Computed values

Compound  Space group  Case  Method  Result
Mg2V2O7  P-1  +1.6% uniaxial strain along [100]  r²SCAN  lowest zone-center optical phonon frequency (negative if imaginary) 65.97 cm^-1; average high-frequency dielectric constant 3.774; long-wavelength refractive index n_∞ averaged over polarisation directions 1.943
Cd5SSe3Te  R3m  -  Stillinger-Weber (force field)  lowest zone-center optical phonon frequency (negative if imaginary) 38.09 cm^-1
HfVTi₂S₈  P3m1, trigonal  -  r2SCAN+rVV10  lowest zone-center optical phonon frequency (negative if imaginary) -109.9 cm^-1
WPt₅  P6̄2m, hexagonal  6 GPa  PBEsol  lowest zone-center optical phonon frequency (negative if imaginary) 84.33 cm^-1
Sr₂SbSnAs  P2₁/m, monoclinic  -  r²SCAN  lowest zone-center optical phonon frequency (negative if imaginary) 43.87 cm^-1; orientation-averaged phonon thermal conductivity at 300 K 1.702 W/(m K); Tr(κ_L)/3 at 300 K with zero isotopic mass variance 1.707 W/(m K)
Sb₂S₃ (antimony sulfide)  Pmn2₁, orthorhombic  -  HSE06+D3(BJ)  lowest zone-center optical phonon frequency (negative if imaginary) 35.90 cm^-1
KTlBa₂Br₆  R3, rhombohedral  using the KTlPb₂Br₆ cell parameters  PET-MAD-S 1.6 (machine-learned potential)  lowest zone-center optical phonon frequency (negative if imaginary) 25.78 cm^-1
IrInO4  P21/c  -  PBEsol  lowest zone-center optical phonon frequency (negative if imaginary) 96.08 cm^-1
AgZn₂Ga  R3m, rhombohedral  sheared by +2.25% between the [11̄00] and [112̄0] axes  r²SCAN  lowest zone-center optical phonon frequency (negative if imaginary) 54.01 cm^-1
RbLiGa₂S₄  I4̄, tetragonal  -  PET-OMAD-S (machine-learned potential)  lowest zone-center optical phonon frequency (negative if imaginary) 61.59 cm^-1
SrSnC  P4/nmm, tetragonal  -  PBEsol  lowest zone-center optical phonon frequency (negative if imaginary) 79.58 cm^-1; ρ_ab (phonon-limited, 300 K) 34.30 μΩ-cm; ρ_ph(300 K) along c 42.53 μΩ-cm; λ 0.207; electronic MFP λ_e (T = 300 K) 9.224 nm
ZrIr2As2  I4/mmm  -  PBEsol  lowest zone-center optical phonon frequency (negative if imaginary) -33.76 cm^-1